Computed values

[HSE06+BSE] Na2AuGaF6 (C2/m), -0.5% biaxial strain in the (100) plane: exciton binding energy (lowest direct state) = 3.138 eV
[r2SCAN+rVV10 with HSE06 band edges] PbSe2 (No. 205), P_Se center, growth conditions most conducive to defect formation (remark: further charges may be stable): defect formation enthalpy with the Fermi energy at midgap = 0.21 eV
[r²SCAN] YScGa6 (No. 187): ρ × λ (worst axis) = 27.6 ×10⁻¹⁶ Ω m²
[PET-MAD-S 1.6 (machine-learned potential)] TiMo2VSi4 (No. 25): lowest optical phonon frequency at Γ (imaginary shown as negative) = 142.1 cm^-1
[PET-OMat-S (machine-learned potential)] Sc4CP2 (No. 139): B_0 = 101 GPa
[r²SCAN] SmHP4O12 (No. 2) (remark: 4f levels left out): E above hull = 0.0 meV per atom, calculated density = 3.35 g/cm³
[r²SCAN] K3VO4 (No. 121): magnetic moment = 0.0 μB per atom
[r2SCAN+rVV10] Rb3CeTb2S6 (No. 12) (remark: 4f levels left out): E above hull = 3 meV per atom, calculated density = 4.49 g/cm³, net moment μ_net not counting the terbium 4f electrons = 1 μB per formula unit
[r²SCAN] LaSi/Si(001) contact, with segregated H: interface energy per unit area = 0.52 J/m^2
[r2SCAN with HSE06 band edges] ZnCN2 (No. 122), S_N center (remark: further charges may be stable): zero-phonon energy for hole capture at a centre of charge -1 = 2.69 eV
[r2SCAN shifted to the HSE06 gap] K2AgSnF8 (P-1): refractive index for 589 nm light polarised at an angle of 45° to the a-axis = 1.40, principal index of refraction at λ = 589 nm with vibration direction 22° from c = 1.47, n (λ = 589 nm, E at 44° to b) = 1.55
[r²SCAN] Rb3RuOF5 (I4mm): E above hull = 36 meV per atom, cohesive energy = 4.04 eV atom⁻¹, calculated density = 4.06 g/cm³